Calculated properties

With r²SCAN, we obtain for Zr$_2$CuIn [I4/mmm] an electrons per atom (filled shells, In 5p) of 2.6 and a band centre from the Fermi level (filled shells, In 5p) of -2.64 eV.
Calculations on Cu(111) on top of Ti$_3$SiC$_2$(0001) with r2SCAN+rVV10 yield a work of separation of 4.13 J/m², a shortest distance across of 2.44 Å and a contact potential of 0.0581 eV.
Calculations on La3CuAg2In3 [P-62m] with r²SCAN yield an elastic constant (C11) of 95.2 GPa, an elastic constant (C12) of 41.3 GPa, an elastic constant (C13) of 54.5 GPa, an elastic constant (C33) of 90.4 GPa and an elastic constant (C44) of 37.7 GPa.
With r2SCAN+U, we obtain for MgFeSiO4 [Pnma] a bulk modulus of 137 GPa.
With HSE06+D3(BJ), we obtain for TaWS$_4$ [R3m] a density of states within about 0.4 eV of the Fermi level of 0.288 states/eV per atom.
Calculations on CeMo2O8 [P-3m1] with HSE yield a calculated least direct gap of 3.69 eV.
With r2SCAN+SOC, we obtain for n-type carriers in β-magnesium molybdate a Seebeck coefficient at 300 K (doping 1e+18 per cm³) of -672 μV/K, a Seebeck coefficient at 300 K (doping 1e+19 per cm³) of -474 μV/K, a Seebeck coefficient at 300 K (doping 1e+20 per cm³) of -280 μV/K and a Seebeck coefficient at 300 K (doping 1e+21 per cm³) of -110 μV/K.
Calculations on SnGeSi$_6$ [I$\bar{4}$] (ε$_{biax}$ = -1.2% in the (100) plane) with r²SCAN yield a hole mass (harmonic mean over directions) of 0.196 m_e, an energy relative to the unstrained cell of 3.251 meV/atom and a mean in-plane stress, positive in tension of -1.975 GPa.